C₆H₁₀N₆O₄ (P1̄); r2SCAN+rVV10; occupation n_2p per C atom 2.0; DOS-weighted average of E − E_VBM over occupied C 2p states -5.94 eV; occupation n_1s per H atom 0.5; DOS-weighted average of E − E_VBM over occupied H 1s states -7.07 eV; occupation n_2p per O atom 4.7; DOS-weighted average of E − E_VBM over occupied O 2p states -3.41 eV
β-Ga₂O₃ (C2/m), aluminum–zirconium defect pair (Al(Ga)–Zr(Ga)); r2SCAN meta-GGA; E_bind for Al(Ga)⁰ + Zr(Ga)⁺¹ → (Al(Ga)–Zr(Ga))⁺¹ (positive = bound) 0.04 eV